Simulation summary

- Ca2Ti7O16 (R-3, #148): r2SCAN shortest Ti–O bond length 1.91 Å, shortest Ca–O bond length 2.36 Å
- BaSrNi2Zn2Ge4 (C222, #21), under 4 GPa pressure: r2SCAN D(E) averaged from about 0.2 eV below to about 0.2 eV above E_F 0.456 states/eV per atom